DFT results

When Dy3NiAlS7 (P63) is calculated with r2SCAN meta-GGA, the maximum sphere-projected spin moment m_s without 4f moments is 1.36 μB, the mean spin splitting ⟨ΔE_s⟩ of the filled bands (topmost 1 eV) is 0.025 eV and the average spin splitting within 1 eV above the conduction band minimum is 0.010 eV.